Simulation summary

Task: estimate the r2SCAN meta-GGA result for Zn₂Pt₂LaSr (P3̄m1, No. 164).
Answer: volume-normalised absorption cross-section of a small spherical particle in water over 400–700 nm 23 μm²/μm³ and volume-normalised absorption cross-section of a small spherical particle in water over 700–1350 nm 6.3 μm²/μm³

Task: estimate the r2SCAN meta-GGA result for Ag₂Mg₃Ba₂ (C2/m, No. 12).
Answer: volume-normalised absorption cross-section of a small spherical particle in water over 400–700 nm 28 μm²/μm³ and volume-normalised absorption cross-section of a small spherical particle in water over 700–1350 nm 4.8 μm²/μm³

Task: estimate the r2SCAN meta-GGA result for Ga₂Pd₆Sc (C2/m, No. 12).
Answer: volume-normalised absorption cross-section of a small spherical particle in water over 400–700 nm 18 μm²/μm³ and volume-normalised absorption cross-section of a small spherical particle in water over 700–1350 nm 6.0 μm²/μm³

Task: estimate the r2SCAN meta-GGA result for AlVHf₂ (P4/mmm, No. 123).
Answer: volume-normalised absorption cross-section of a small spherical particle in water over 400–700 nm 9.4 μm²/μm³ and volume-normalised absorption cross-section of a small spherical particle in water over 700–1350 nm 4.3 μm²/μm³

Task: estimate the r2SCAN meta-GGA result for Zr₆CP₂ (C2/m, No. 12).
Answer: volume-normalised absorption cross-section of a small spherical particle in water over 400–700 nm 14 μm²/μm³ and volume-normalised absorption cross-section of a small spherical particle in water over 700–1350 nm 5.5 μm²/μm³

Q: What does r2SCAN meta-GGA give for OsCo₂Cr (Cmcm, No. 63)?
A: The volume-normalised absorption cross-section of a small spherical particle in water over 400–700 nm is 6.6 μm²/μm³ and the volume-normalised absorption cross-section of a small spherical particle in water over 700–1350 nm is 2.4 μm²/μm³.

Task: estimate the r2SCAN meta-GGA result for Ba2Ag3ZnAl4 (P-4m2).
Answer: volume-normalised absorption cross-section of a small spherical particle in water over 400–700 nm 26 μm²/μm³ and volume-normalised absorption cross-section of a small spherical particle in water over 700–1350 nm 5.0 μm²/μm³

Q: What does r2SCAN meta-GGA give for GaPd₆Sr₂P (R3̄m, No. 166)?
A: The volume-normalised absorption cross-section of a small spherical particle in water over 400–700 nm is 19 μm²/μm³ and the volume-normalised absorption cross-section of a small spherical particle in water over 700–1350 nm is 6.1 μm²/μm³.

Task: estimate the r2SCAN meta-GGA result for InV₂Nb (P4/mmm, No. 123).
Answer: volume-normalised absorption cross-section of a small spherical particle in water over 400–700 nm 8.6 μm²/μm³ and volume-normalised absorption cross-section of a small spherical particle in water over 700–1350 nm 3.2 μm²/μm³

Q: What does r2SCAN meta-GGA give for Pt₆Pd₆Ca (Immm, No. 71)?
A: The volume-normalised absorption cross-section of a small spherical particle in water over 400–700 nm is 16 μm²/μm³ and the volume-normalised absorption cross-section of a small spherical particle in water over 700–1350 nm is 3.0 μm²/μm³.

Q: What does r2SCAN meta-GGA give for La2Ni3Ru (R-3m)?
A: The volume-normalised absorption cross-section of a small spherical particle in water over 400–700 nm is 11 μm²/μm³ and the volume-normalised absorption cross-section of a small spherical particle in water over 700–1350 nm is 3.4 μm²/μm³.

Task: estimate the r2SCAN meta-GGA result for SnIrP (P2₁/c, No. 14).
Answer: volume-normalised absorption cross-section of a small spherical particle in water over 400–700 nm 11 μm²/μm³ and volume-normalised absorption cross-section of a small spherical particle in water over 700–1350 nm 7.5 μm²/μm³

Q: What does r2SCAN meta-GGA give for PdPt3 (I4/mmm)?
A: The volume-normalised absorption cross-section of a small spherical particle in water over 400–700 nm is 11 μm²/μm³ and the volume-normalised absorption cross-section of a small spherical particle in water over 700–1350 nm is 2.1 μm²/μm³.

Q: What does r2SCAN meta-GGA give for Cu₃NiSr₂Si₂ (P3m1, No. 156)?
A: The volume-normalised absorption cross-section of a small spherical particle in water over 400–700 nm is 30 μm²/μm³ and the volume-normalised absorption cross-section of a small spherical particle in water over 700–1350 nm is 5.7 μm²/μm³.

Task: estimate the r2SCAN meta-GGA result for SnAg₄Pd (C2/m, No. 12).
Answer: volume-normalised absorption cross-section of a small spherical particle in water over 400–700 nm 23 μm²/μm³ and volume-normalised absorption cross-section of a small spherical particle in water over 700–1350 nm 3.2 μm²/μm³

Task: estimate the r2SCAN meta-GGA result for Ru₅Zr₂MgSi₂ (P4/mbm, No. 127).
Answer: volume-normalised absorption cross-section of a small spherical particle in water over 400–700 nm 11 μm²/μm³ and volume-normalised absorption cross-section of a small spherical particle in water over 700–1350 nm 4.5 μm²/μm³